DFT results

Sr2CaI6 [C2/m], sheet, 1 layer by vdW-DF2 => cleavage energy 0.19 J/m²
cubic CaZrF6 [Fm-3m] by DFT (r2SCAN) => lowest optical phonon at the zone centre (negative if imaginary) 18.71 cm⁻¹
BeZn8As6 [P21], temperature: 300 by Boltzmann equation in the hybrid HSE06 => mean lattice thermal conductivity at 300 K by the Boltzmann equation in HSE06 1.61 W/(m K), lattice thermal conductivity in its worst direction at 300 K by the Boltzmann equation in HSE06 1.55 W/(m K), ratio of the best direction's lattice thermal conductivity to the worst's at 300 K by the Boltzmann equation in HSE06 1.07, mean width of the phonons, as a share of their frequency, in HSE06 at 300 K 5.0 %, share of the lattice thermal conductivity that is tunnelling between modes in HSE06 at 300 K 22 %
tetragonal TiCoZn [P4mm, no. 99] by DFT (r2SCAN) => shear modulus 72.7 GPa, Young's modulus 184 GPa, Poisson ratio 0.27, density 7.06 g/cm³, hydrostatic bulk modulus 132 GPa, universal anisotropy index 0.34
tetragonal Zr6AgAu [I4/mmm, no. 139] by DFT (r2SCAN) => colour CIELAB (L*) 84, colour CIELAB (a*) 0.00, colour CIELAB (b*) 8, colour CIELAB (C*) 8
tetragonal MnRhCu2 [P4/mmm, no. 123] by r2SCAN + SOC => orbital moments (spins along c, Rh) -0.015 μB
AlP1−xSbx (x = 0.5625)–InxAl1−xAs (x = 0.3125) heterointerface, pseudomorphic on AlAs0.6875Sb0.3125(001) by HSE06 + SOC => electron barrier from the first layer into the second 0.108 eV, hole barrier from the first layer into the second 0.337 eV, calculated first layer's gap 1.393 eV, calculated second layer's gap 1.838 eV
orthorhombic CuTi6N4 [Cmcm, no. 63] by DFT (r2SCAN) => states at the Fermi level per eV per atom of its element (Cu 3d) 0.15, states at the Fermi level per eV per atom of its element (Ti 3d) 0.69, states at the Fermi level per eV per atom of its element (N 2p) 0.066
Sc3InN2 [P63/mmc] by DFT (r2SCAN) => superconducting temperature at other mu star (0.10) 0.00 K, superconducting temperature at other mu star (0.16) 0.00 K
tetragonal C2H12N6O8S2Zn [I-42d, no. 122] by r2SCAN+rVV10 (remark: has imaginary modes; without LO-TO splitting) => top optical phonon 3656 cm⁻¹
Mg2Hf3ZrIn6 [I4mm] by DFT (r2SCAN) => calculated band gap 0.00 eV
tetragonal CaCo2SiP [I4mm, no. 107] by DFT (r2SCAN) => mean Bader charge (Ca) 1.37 e, mean Bader charge (Co) -0.26 e, mean Bader charge (Si) 0.06 e, mean Bader charge (P) -0.91 e
monoclinic Rb2USb2Se6 [C2/m, no. 12] by r2SCAN+rVV10 => quadrupole coupling size (Sb) 43.1 MHz, highest NQR line (Sb) 12.7 MHz
YGaI [P-3m1] by r2SCAN + SOC (remark: The undoped crystal's own electrons and holes change the coefficient by 10 μV/K or more up to 10²¹ per cm³ at 300 K, up to 10²¹ at 600 K and up to 10²¹ at 900 K, and the second set's often at heavier doping and lower temperature too. Those values, of which some even have their sign reversed, hang on the overlap, and on giving electrons and holes the same relaxation time. r2SCAN can close a real gap. HSE06 gives these bands no gap) => undoped Seebeck coefficient (300 K) -45 μV/K, undoped Seebeck coefficient (600 K) -66 μV/K, undoped Seebeck coefficient (900 K) -75 μV/K
Sr2O(CN2) [R-3m], interstitial H by hybrid DFT (HSE06) => transition level above valence band (+1/-1) 3.01 eV, transition level below conduction band (+1/-1) 1.91 eV
monoclinic Ca2P2O7 [P2_1/c, no. 14] by DFT (r2SCAN) => highest phonon frequency 1218 cm-1, highest longitudinal phonon frequency at gamma 1218 cm-1